Computed values

SnPbSi<sub>2</sub>O<sub>8</sub> (Pm) by MACE-MPA-0 (machine-learned potential) => cell volume V (12 atoms) 128.7 Å³, volume per atom 10.72 Å³
magnesium copper aluminum silicide (Mg<sub>3</sub>CuAl<sub>3</sub>Si<sub>2</sub>) (P-62m) by DFT (LDA) => cell volume V 147.8 Å³, number of atoms in the cell 9
Co3Ni (Pm-3m) by EAM (force field) => cell volume V (Z = 1) 47.50 Å³, volume per atom 11.88 Å³
CdZnSi<sub>2</sub>Sb<sub>2</sub>P<sub>2</sub> (C2) by r2SCAN+SOC => cell volume V 386.8 Å³, number of atoms in the cell 16
GdOF (gadolinium oxyfluoride) (Cmme) by DFT-PBEsol => cell volume V 144.1 Å³, number of atoms in the cell 12
GeSi<sub>3</sub> (P3m1) by DFT-r2SCAN => cell volume V 82.72 Å³, number of formula units Z 1
niobium selenide (Nb<sub>2</sub>Se<sub>3</sub>) (P2<sub>1</sub>/m) by DFT-PBEsol => cell volume V (10 atoms) 195.3 Å³, volume per atom 19.53 Å³
Co<sub>3</sub>Fe<sub>2</sub>Pt intermetallic (P3m1) by DFT-r2SCAN => cell volume V (6 atoms) 73.42 Å³
Ca2AlSbO6 (R3) by DFT-r2SCAN => cell volume V (hexagonal axes, 30 atoms) 365.4 Å³, volume per atom 12.18 Å³
CdAlInS<sub>2</sub>Te<sub>2</sub> (C2) by PET-MAD-S 1.6 (machine-learned potential) => cell volume V 414.4 Å³, number of formula units Z 2
ZrPtS3Se (Cm) by rVV10 => cell volume V 267.7 Å³, number of formula units Z 2
lanthanum silver telluride (LaAg<sub>8</sub>Te<sub>6</sub>) (R-3) by r2SCAN+rVV10 => cell volume V (hexagonal axes) 1179 Å³, number of atoms in the cell 45, volume per atom 26.20 Å³